Simulation summary

We ran r²SCAN on Pt8Ga2As (space group P4/mmm) and found that its L* (CIELAB colour) is 85, its a* is -1, its b* is 1 and its CIELAB chroma C* is 1.

When CsOsIrP2 (space group I-4m2) is calculated with r²SCAN, the L* (CIELAB colour) is 68, the a* is 1, the b* is -3 and the CIELAB chroma C* is 3.

When TiTaFe4 (space group F-43m, #216) is calculated with r²SCAN, the L* (CIELAB colour) is 82, the a* is -1, the b* is 5 and the CIELAB chroma C* is 5.

When YPt3O6 (space group Cmmm, #65) is calculated with r²SCAN, the L* (CIELAB colour) is 62, the a* is 6, the b* is 0.00 and the CIELAB chroma C* is 6.

When Ag7Zn2InSb2 (space group Cmmm, #65) is calculated with r²SCAN, the L* (CIELAB colour) is 84, the a* is 2, the b* is -2 and the CIELAB chroma C* is 3.

When Mn4NiIrAl2 (space group P-4m2) is calculated with r²SCAN, the L* (CIELAB colour) is 73, the a* is 2, the b* is 0.00 and the CIELAB chroma C* is 2.

When SrPt4Zn8 (space group I4/mmm) is calculated with r²SCAN, the L* (CIELAB colour) is 84, the a* is 1, the b* is 13 and the CIELAB chroma C* is 13.

We ran r²SCAN on TiTa2P (space group Cmcm, #63) and found that its L* (CIELAB colour) is 77, its a* is 0.00, its b* is 2 and its CIELAB chroma C* is 2.

We ran r²SCAN+rVV10 on La4Bi2PTe (space group P2/m, #10) and found that its L* (CIELAB colour) is 66, its a* is -2, its b* is -3 and its CIELAB chroma C* is 4.

When Sc2ZnGa3 (space group P3m1) is calculated with r²SCAN, the L* (CIELAB colour) is 78, the a* is 2, the b* is 3 and the CIELAB chroma C* is 4.

When Sc2Ni3PtGa2 (space group P3m1, #156) is calculated with r²SCAN, the L* (CIELAB colour) is 76, the a* is 5, the b* is 5 and the CIELAB chroma C* is 7.

When Cu4AuGa2 (space group Immm, #71) is calculated with r²SCAN, the L* (CIELAB colour) is 86, the a* is 1, the b* is 2 and the CIELAB chroma C* is 2.

When ZrTiRu (space group Cmcm, #63) is calculated with r²SCAN, the L* (CIELAB colour) is 80, the a* is 1, the b* is 1 and the CIELAB chroma C* is 1.

When Nb2SnC MAX phase (space group P63/mmc) is calculated with r²SCAN, the L* (CIELAB colour) is 73, the a* is 4, the b* is -1 and the CIELAB chroma C* is 5.

When Hg2SeS (space group I-42d) is calculated with r²SCAN+rVV10, the L* (CIELAB colour) is 62, the a* is -2, the b* is -3 and the CIELAB chroma C* is 3.

When ZrAg3 (space group Pmmn) is calculated with r²SCAN, the L* (CIELAB colour) is 78, the a* is 0.00, the b* is 8 and the CIELAB chroma C* is 8.

When Ca4Cd3In (space group I4/mmm) is calculated with r²SCAN, the L* (CIELAB colour) is 77, the a* is -4, the b* is -6 and the CIELAB chroma C* is 8.

We ran r²SCAN on CaPdGa (space group Pbcm) and found that its L* (CIELAB colour) is 82, its a* is 0.00, its b* is 3 and its CIELAB chroma C* is 3.

We ran r²SCAN on V2Ni3Ga (space group Cmmm, #65) and found that its L* (CIELAB colour) is 79, its a* is -1, its b* is 0.00 and its CIELAB chroma C* is 1.

We ran r²SCAN on SrLaY2Ru (space group P4/mmm, #123) and found that its L* (CIELAB colour) is 74, its a* is 1, its b* is -7 and its CIELAB chroma C* is 7.

When PtSnSb (space group P2/m, #10) is calculated with r²SCAN, the L* (CIELAB colour) is 77, the a* is -2, the b* is -3 and the CIELAB chroma C* is 4.

We ran r²SCAN on Ag7Zn2GaSn2 (space group Cmmm, #65) and found that its L* (CIELAB colour) is 90, its a* is 0.00, its b* is 6 and its CIELAB chroma C* is 6.

We ran r²SCAN on Y4ZrIr5 (space group P4/mmm) and found that its L* (CIELAB colour) is 75, its a* is 5, its b* is 18 and its CIELAB chroma C* is 19.

We ran r²SCAN on LaIrCu4 (space group Cmmm, #65) and found that its L* (CIELAB colour) is 85, its a* is -2, its b* is 6 and its CIELAB chroma C* is 6.